Calculated properties

Within r2SCAN with HSE06's shift, Te<sub>0.53</sub>As<sub>0.31</sub>Se<sub>0.16</sub> glass (remark: a learned potential made the glass; this method failed a lab check: Tauc gap, between like materials) is found to have a calculated Tauc gap of 0.737 eV.
Within r2SCAN with HSE06's shift, amorphous Si46Zr24Al19B11 oxynitride with 24% N (remark: a learned potential made the glass) is found to have a calculated Tauc gap of 4.128 eV and a refractive index at 633 nm of 1.825.
Hf<sub>0.76</sub>Y<sub>0.16</sub>Al<sub>0.08</sub>O<sub>x</sub> glass was studied in r2SCAN with HSE06's shift (remark: a learned potential made the glass), where its calculated Tauc gap equals 5.593 eV and its refractive index at 633 nm equals 2.049.
Within r2SCAN with HSE06's shift, silicon magnesium boron oxynitride glass (Si<sub>0.57</sub>Mg<sub>0.37</sub>B<sub>0.06</sub>O<sub>0.58</sub>N<sub>0.68</sub>) (remark: a learned potential made the glass) is found to have a calculated Tauc gap of 4.831 eV and a refractive index at 633 nm of 1.801.
silicon aluminum oxynitride glass (Si<sub>0.53</sub>Al<sub>0.47</sub>O<sub>1.094</sub>N<sub>0.447</sub>) was studied in r2SCAN with HSE06's shift (remark: a learned potential made the glass), where its calculated Tauc gap equals 5.332 eV and its refractive index at 633 nm equals 1.729.
Si<sub>0.58</sub>Ca<sub>0.16</sub>Ti<sub>0.15</sub>Al<sub>0.11</sub>O<sub>1.78</sub> glass was studied in r2SCAN with HSE06's shift (remark: a learned potential made the glass), where its calculated Tauc gap equals 4.70 eV and its refractive index at 633 nm equals 1.651.
amorphous Hf54Al46 oxide was studied in r2SCAN with HSE06's shift (remark: a learned potential made the glass), where its calculated Tauc gap equals 5.744 eV and its refractive index at 633 nm equals 1.915.
aluminum hafnium magnesium silicon oxynitride glass (Al<sub>0.63</sub>Hf<sub>0.2</sub>Mg<sub>0.11</sub>Si<sub>0.06</sub>O<sub>1.393</sub>N<sub>0.121</sub>) was studied in r2SCAN with HSE06's shift (remark: a learned potential made the glass), where its calculated Tauc gap equals 4.968 eV and its refractive index at 633 nm equals 1.821.